r²SCAN+U run on Sr₃Fe₂RuO₉ (P4/mmm) finished: Fe–O nearest-neighbor distance = 1.93 Å, Ru–O nearest-neighbor distance = 1.93 Å, Sr–O nearest-neighbor distance = 2.64 Å
r²SCAN run on Sc₄AgAu₃ (R3̄m) finished: Sc–Au nearest-neighbor distance = 2.86 Å, Sc–Ag nearest-neighbor distance = 2.95 Å